Calculated properties

Task: estimate the HSE06@PBE result for Zr2SSe3 (space group #164).
Answer: calculated smallest direct gap 1.890 eV

Task: estimate the rSCAN result for the (110) surface plane of CdTe (11.4 Å thick film).
Answer: calculated smallest direct gap 1.720 eV
Experimentally, bulk CdTe (F-43m) has a band gap of 1.47 eV (direct).

Q: What does GLLB-SC give for SiGeC14 (space group Imm2) (+1.5% biaxial strain in the (100) plane)?
A: The calculated smallest direct gap is 1.927 eV.

Q: What does HSE06@PBE give for the (010) surface plane of Sn2Ge2SeTe3 (space group #8) (6.5 Å thick film)?
A: The calculated smallest direct gap is 1.147 eV.